First-principles data

| Crystal | Space group | Case | Theory | Result |
|---|---|---|---|---|
| Zn4HgS4Se | #44 | (010)-oriented surface, 7.8 Å film | r2SCAN | mean distance to the nearest neighbour 2.318 Å; distance between the film's outermost nuclei 6.454 Å; shortest distance between two atoms 2.268 Å |
| MgBe3SeTe3 | #160 | -2.4% uniaxial strain along [0001], other dimensions held | HSE06 | mean distance to the nearest neighbour 2.378 Å; shortest distance from Mg to its first shell of neighbours 2.645 Å; longest distance from Mg to its first shell of neighbours 2.731 Å |
| Cu3Sr2O5 | #65 | +1.6% uniaxial strain along [100], other dimensions held | r2SCAN | mean distance to the nearest neighbour 2.050 Å; shortest distance from Cu to its first shell of neighbours 1.884 Å; longest distance from Cu to its first shell of neighbours 1.990 Å |
| FeCo | #67 | +1.12% shear strain between [010] and [100] | PBEsol | mean distance to the nearest neighbour 2.404 Å; shortest distance from Fe to its first shell of neighbours 2.404 Å; longest distance from Fe to its first shell of neighbours 2.436 Å |
| LiC2HO2 | #2 | +3% uniaxial strain along [100], other dimensions held | r2SCAN | mean distance to the nearest neighbour 1.317 Å; shortest distance from Li to its first shell of neighbours 1.942 Å; longest distance from Li to its first shell of neighbours 2.018 Å |
| Pt5GeP | #123 | on the lattice of Pt5SnP | r2SCAN | mean distance to the nearest neighbour 2.550 Å; mean distance from the Ge site to its 12 nearest neighbours 2.858 Å |
| MgCoRuTa | #216 | on the lattice of TaRuCoZn | r2SCAN | mean distance to the nearest neighbour 2.603 Å; mean distance from the Mg site to its 8 nearest neighbours 2.603 Å |
| AgAl2Se3I | Cm | on the lattice of AgAl2S3I | r2SCAN | mean distance to the nearest neighbour 2.396 Å; mean distance from the Se site to its first shell of neighbours 2.431 Å |
| NaNiO2 | P21/c | (010) surface, 9.0 Å film | r2SCAN | mean distance to the nearest neighbour 1.976 Å; distance between the film's outermost nuclei 7.858 Å; shortest distance between two atoms 1.867 Å |
| Pt2CaB2C | #139 | on the lattice of SrPt2B2C | r2SCAN | mean distance to the nearest neighbour 1.955 Å; mean distance from the Ca site to its 4 nearest neighbours 2.766 Å |
| CuAg4La5 | #123 | (101)-oriented surface, 3.6 Å film | r2SCAN | mean distance to the nearest neighbour 2.886 Å; distance between the film's outermost nuclei 2.342 Å; shortest distance between two atoms 2.740 Å |
| InSbSe3 | P3m1 | sheet, 1 layer | HSE06+D3 | mean distance to the nearest neighbour 2.750 Å; height between the outermost atoms 6.515 Å; lattice constant a 3.989 Å |